Calculated properties

crystal  symmetry  system  theory  result
Cu2InAlTe4  I-42m  electron transport  HSE06 with spin–orbit coupling  Seebeck coefficient at 900 K (doping 1e+18 per cm³) -529 μV/K; Seebeck coefficient at 900 K (doping 1e+19 per cm³) -341 μV/K; Seebeck coefficient at 900 K (doping 1e+20 per cm³) -167 μV/K; Seebeck coefficient at 900 K (doping 1e+21 per cm³) -69 μV/K
LiBa2AlS4  P21/m  electron transport  r2SCAN with spin–orbit coupling  Seebeck coefficient at 900 K (doping 1e+18 per cm³) -557 μV/K; Seebeck coefficient at 900 K (doping 1e+19 per cm³) -360 μV/K; Seebeck coefficient at 900 K (doping 1e+20 per cm³) -175 μV/K